Computed values

crystal  space group  case  functional  result  observed
Co4ZnGa3  R-3m  (11-20) surface, 4.0 Å film  PBEsol+DMFT  γ_el 93.52 mJ/(mol K²)  -
Ti2InAl  P4/mmm  -  r2SCAN  energy above the convex hull 0.0 meV atom⁻¹; cohesive energy 4.19 eV atom⁻¹; N(E_F) 0.72 per eV per atom; unrenormalized Sommerfeld coefficient γ_0 6.76 mJ/(mol K²); mass per unit volume 5.64 g/cm^3  -
Ba3MgGeN4  Pnna  -  r2SCAN  constant-volume heat capacity at 50 K 54.0 J/(mol K); constant-volume heat capacity at 100 K 101.7 J/(mol K); constant-volume heat capacity at 200 K 159.3 J/(mol K); constant-volume heat capacity at 298 K 187.2 J/(mol K); constant-volume heat capacity at 600 K 213.3 J/(mol K); constant-volume heat capacity at 1000 K 220.5 J/(mol K)  -
NbMn4P2  P42/mnm  -  PBEsol+DMFT  γ_el 27.531 mJ/(mol K²)  -
Ba2SnSb2  Cmc21  -  r2SCAN+rVV10  vibrational contribution to the entropy at 50 K 51.0 J/(mol K); vibrational contribution to the entropy at 100 K 115.5 J/(mol K); vibrational contribution to the entropy at 200 K 195.5 J/(mol K); vibrational contribution to the entropy at 298 K 243.5 J/(mol K); vibrational contribution to the entropy at 600 K 330.0 J/(mol K); vibrational contribution to the entropy at 1000 K 393.5 J/(mol K)  -
TaTi2Fe3As3  Amm2  -  PBEsol+DMFT  γ_el 26.253 mJ/(mol K²)  -
alpha-rhombohedral boron (B)  -  at a pressure of 7.5 GPa  PBEsol  min. optical phonon freq. at Γ (imag. as negative) 488.6 cm-1; mean linear expansion coefficient α at 300 K 2.867 ppm/K; CTE perpendicular to c at 300 K 3.053 ppm/K; linear thermal expansion coefficient parallel to the c axis at 300 K 2.494 ppm/K; heat-capacity-weighted average of the mode Grüneisen parameters at 300 K 0.843; heat capacity at constant pressure (300 K) 10.52 J/(mol K)  B (phase not stated) at ambient pressure: linear thermal expansion coefficient 5 10⁻⁶/K (296 K, boron fibre, density 2.4 g/cm3), linear thermal expansion coefficient 5 10⁻⁶/K (273 to 373 K); B (β, R-3m) at ambient pressure: linear thermal expansion coefficient 5 10⁻⁶/K (273 to 373 K); B (β, rhombohedral, R-3m) at ambient pressure: Grüneisen parameter 1 (high-temperature value, thermal expansion); B (β-rhombohedral, R-3m) at ambient pressure: heat capacity 11.1 J/(mol K) (single crystal, 298 K)
ScInTe2  R-3m  -  r2SCAN  min. optical phonon freq. at Γ (imag. as negative) 48.44 cm-1; mean linear expansion coefficient α at 300 K 24.06 ppm/K; CTE perpendicular to c at 300 K 14.11 ppm/K; linear thermal expansion coefficient parallel to the c axis at 300 K 43.97 ppm/K; heat-capacity-weighted average of the mode Grüneisen parameters at 300 K 1.877; heat capacity at constant pressure (300 K) 101.52 J/(mol K)  -
Nb5N6  P6_3/mcm  -  r2SCAN  vibrational contribution to the entropy at 50 K 7 J/(mol K); vibrational contribution to the entropy at 100 K 36 J/(mol K); vibrational contribution to the entropy at 200 K 111 J/(mol K); vibrational contribution to the entropy at 298 K 182 J/(mol K); vibrational contribution to the entropy at 600 K 343 J/(mol K); vibrational contribution to the entropy at 1000 K 476 J/(mol K)  -
α-tin monoselenide (SnSe)  -  -  r2SCAN+rVV10  vibrational contribution to the entropy at 50 K 17.2 J/(mol K); vibrational contribution to the entropy at 100 K 40.2 J/(mol K); vibrational contribution to the entropy at 200 K 71.0 J/(mol K); vibrational contribution to the entropy at 298 K 90.0 J/(mol K); vibrational contribution to the entropy at 600 K 124.4 J/(mol K); vibrational contribution to the entropy at 1000 K 149.8 J/(mol K)  standard entropy 89.5 J/(mol K) (298.15 K)
Mn2RuTe6  P-31m  -  r2SCAN+rVV10  energy above the convex hull 102 meV atom⁻¹; cohesive energy 3.49 eV atom⁻¹; N(E_F) 0.55 per eV per atom; unrenormalized Sommerfeld coefficient γ_0 11.61 mJ/(mol K²); mass per unit volume 7.06 g/cm^3; formation energy with SOC -0.311 eV atom⁻¹  -
Sr2CoTiO6  P4/mmm  -  r2SCAN+U  energy above the convex hull 48 meV atom⁻¹; N(E_F) 0.07 per eV per atom; unrenormalized Sommerfeld coefficient γ_0 1.7 mJ/(mol K²); mass per unit volume 5.40 g/cm^3  -